Y₆PS₅ [C2/m] | r²SCAN | resistivity times mean free path along worst axis: 17.4 ×10⁻¹⁶ Ω m²